Computed values

1. VWN2 in P-62m: DFT-LDA (remark: doubtful: the cell and its end members may not have kept one structure) mixing energy relative to WN and VN in the P-6m2 structure -105.5 meV/atom